First-principles data

1. Mn2IrGe [P4/mmm]: r2SCAN hull distance 17 meV atom⁻¹, cohesive energy 4.71 eV per atom, electronic density of states at the Fermi level N(E$_F$) 0.36 per eV per atom, γ$_{band}$ 3.36 mJ/(mol K²), density ρ 11.06 g/cc, E$_{form}$ (SOC) -0.341 eV per atom
2. calcium cobalt gold phosphide CaCoAuP [P4/nmm, No. 129]: r2SCAN hull distance 48 meV atom⁻¹, cohesive energy 4.18 eV per atom, electronic density of states at the Fermi level N(E$_F$) 0.50 per eV per atom, γ$_{band}$ 4.72 mJ/(mol K²), density ρ 7.51 g/cc, E$_{form}$ (SOC) -0.777 eV per atom
3. ZrAuSb2 [Amm2]: r2SCAN hull distance 53 meV atom⁻¹, cohesive energy 4.01 eV per atom, electronic density of states at the Fermi level N(E$_F$) 0.59 per eV per atom, γ$_{band}$ 5.52 mJ/(mol K²), density ρ 9.58 g/cc, E$_{form}$ (SOC) -0.462 eV per atom
4. intermetallic Sr$_2$LaMg [P4mm, No. 99]: r2SCAN hull distance 62 meV atom⁻¹, cohesive energy 2.31 eV per atom, electronic density of states at the Fermi level N(E$_F$) 0.78 per eV per atom, γ$_{band}$ 7.32 mJ/(mol K²), density ρ 3.25 g/cc
5. intermetallic Sr$_2$PdAg [P2$_1$/m, No. 11]: r2SCAN hull distance 0.0 meV atom⁻¹, cohesive energy 3.10 eV per atom, electronic density of states at the Fermi level N(E$_F$) 0.43 per eV per atom, γ$_{band}$ 4.08 mJ/(mol K²), density ρ 5.52 g/cc
6. tantalum niobium boride TaNb$_2$B$_6$ [P6/mmm, No. 191]: r2SCAN hull distance 23 meV atom⁻¹, cohesive energy 7.17 eV per atom, electronic density of states at the Fermi level N(E$_F$) 0.35 per eV per atom, γ$_{band}$ 7.47 mJ/(mol K²), density ρ 8.66 g/cc, E$_{form}$ (SOC) -0.730 eV per atom
7. Ba3Sr2Al5Sn [P-6m2]: r2SCAN hull distance 16 meV atom⁻¹, cohesive energy 3.24 eV per atom, electronic density of states at the Fermi level N(E$_F$) 0.32 per eV per atom, γ$_{band}$ 8.1 mJ/(mol K²), density ρ 4.07 g/cc, E$_{form}$ (SOC) -0.427 eV per atom
8. molybdenum selenide Mo$_{15}$Se$_{19}$ [P6$_3$/m, No. 176]: r2SCAN hull distance 47 meV atom⁻¹, cohesive energy 4.48 eV per atom, electronic density of states at the Fermi level N(E$_F$) 0.50 per eV per atom, γ$_{band}$ 39.8 mJ/(mol K²), density ρ 6.17 g/cc
9. iron cobalt silicide Fe$_4$CoSi [P4/mmm, No. 123]: r2SCAN hull distance 69 meV atom⁻¹, cohesive energy 4.84 eV per atom, electronic density of states at the Fermi level N(E$_F$) 0.52 per eV per atom, γ$_{band}$ 7.38 mJ/(mol K²), density ρ 7.70 g/cc
10. intermetallic Mg$_2$Ag$_5$Ga [Pbam, No. 55]: r2SCAN hull distance 10 meV atom⁻¹, cohesive energy 2.69 eV per atom, electronic density of states at the Fermi level N(E$_F$) 0.27 per eV per atom, γ$_{band}$ 5.12 mJ/(mol K²), density ρ 7.90 g/cc
11. NaAmTiO4 [P21/m]: r2SCAN hull distance 40 meV atom⁻¹, cohesive energy 5.79 eV per atom, electronic density of states at the Fermi level N(E$_F$) 0.14 per eV per atom, γ$_{band}$ 2.31 mJ/(mol K²), density ρ 6.99 g/cc, E$_{form}$ (SOC) -3.039 eV per atom
12. sodium lithium protactinium selenide NaLi$_4$Pa$_3$Se$_8$ [R$\bar{3}$m, No. 166]: r2SCAN hull distance 31 meV atom⁻¹, cohesive energy 4.45 eV per atom, electronic density of states at the Fermi level N(E$_F$) 0.41 per eV per atom, γ$_{band}$ 15.4 mJ/(mol K²), density ρ 6.00 g/cc, E$_{form}$ (SOC) -1.531 eV per atom
13. intermetallic MoFe$_5$Pt$_6$ [Immm, No. 71]: r2SCAN hull distance 28 meV atom⁻¹, cohesive energy 5.57 eV per atom, electronic density of states at the Fermi level N(E$_F$) 0.55 per eV per atom, γ$_{band}$ 15.6 mJ/(mol K²), density ρ 15.15 g/cc, E$_{form}$ (SOC) -0.303 eV per atom
14. ordered Ta$_{0.5}$Nb$_{0.5}$Fe [Fm$\bar{3}$m, No. 225]: r2SCAN hull distance 73 meV atom⁻¹, cohesive energy 5.92 eV per atom, electronic density of states at the Fermi level N(E$_F$) 0.70 per eV per atom, γ$_{band}$ 3.30 mJ/(mol K²), density ρ 11.07 g/cc, E$_{form}$ (SOC) 0.002 eV per atom
15. intermetallic FeIr$_2$ [I4/mmm, No. 139]: r2SCAN hull distance 70 meV atom⁻¹, cohesive energy 6.38 eV per atom, electronic density of states at the Fermi level N(E$_F$) 0.85 per eV per atom, γ$_{band}$ 6.00 mJ/(mol K²), density ρ 18.01 g/cc, E$_{form}$ (SOC) -0.078 eV per atom
16. intermetallic MgRhGa$_2$ [P2$_1$/c, No. 14]: r2SCAN hull distance 0.0 meV atom⁻¹, cohesive energy 3.78 eV per atom, electronic density of states at the Fermi level N(E$_F$) 0.23 per eV per atom, γ$_{band}$ 2.12 mJ/(mol K²), density ρ 6.81 g/cc